Calculated properties

Crystal & Symmetry & Theory & Result \\
\hline
AlNaS$_2$ & I-4m2, tetragonal & MACE-MPA-0 (machine-learned potential) & conventional cell volume 164.7 Å³; number of atoms in the cell 8 \\
Ca$_5$F$_{16}$Ti$_3$ & R-3m, rhombohedral & r²SCAN & conventional cell volume (hexagonal axes, Z = 3) 906.5 Å³ \\
Hf3NbC4 & Pm-3m & r²SCAN & conventional cell volume 97.06 Å³; number of formula units Z 1 \\
BiFPo & P3m1, trigonal & r2SCAN+rVV10 & conventional cell volume (3 atoms) 77.55 Å³ \\
Ba6FeCoC8 & P-1 & PBEsol & conventional cell volume (16 atoms) 319.6 Å³ \\
TiRu3O8 & Immm & PBE & conventional cell volume (24 atoms) 257.7 Å³; volume per atom 10.74 Å³ \\
SrLa3Mg2 & P4/mmm & PBEsol & conventional cell volume 205.0 Å³; number of atoms in the cell 6 \\
Mo2Pt & R32 & vdW-DF & conventional cell volume (hexagonal axes) 289.3 Å³; number of atoms in the cell 18 \\
MnNiGe & P-62m & r²SCAN & conventional cell volume 119.2 Å³; number of atoms in the cell 9 \\
PTa & I4$_1$md, tetragonal & r²SCAN & conventional cell volume (8 atoms) 125.8 Å³ \\
NiPtSi$_2$ & Pmn2$_1$, orthorhombic & PBE & conventional cell volume 111.1 Å³; number of formula units Z 2; volume per atom 13.88 Å³ \\
Ge$_2$ORa$_4$ & P2$_1$/m, monoclinic & r²SCAN & conventional cell volume (14 atoms) 537.7 Å³; volume per atom 38.41 Å³ \\
Cd$_2$MgO$_4$Sn & P4mm, tetragonal & PET-MAD-S 1.6 (machine-learned potential) & conventional cell volume (Z = 1) 117.4 Å³ \\
Co5Pd & P-3m1 & MEAM (force field) & conventional cell volume 70.86 Å³; number of formula units Z 1 \\
In$_3$Te & R-3m, rhombohedral & PET-OMAD-S (machine-learned potential) & conventional cell volume (hexagonal axes, 12 atoms) 342.5 Å³ \\
Cr$_3$Ga$_2$Mn & P4mm, tetragonal & LDA & conventional cell volume (Z = 1) 69.22 Å³ \\